Calculated properties

- cubic caesium antimonide: DFT-HSE06 total spin moment 0.00 μB/formula unit
- Bi2TeSe2 (P3m1): r²SCAN+rVV10 total spin moment per formula unit 0.00 μB
- HfYCaB6 (P6mm): DFT-r2SCAN magnetic moment per formula unit 0.00 μB
- ZnCo4Si3 (R3): DFT-r2SCAN magnetic moment 2.2 μB per formula unit
- VAmSr2O6 (Fm-3m): DFT-r2SCAN total magnetic moment 6.0 μB per formula unit
- Mg9Ge5 (P63/m): DFT-r2SCAN net magnetic moment 0.00 μB/formula unit
- RuCr7 (I4/mmm): DFT-PBEsol (remark: another spin order may be lower) magnetic moment per formula unit 0.50 μB
- ScAsO4 (P2/c): DFT-r2SCAN total magnetization 0.00 μB per formula unit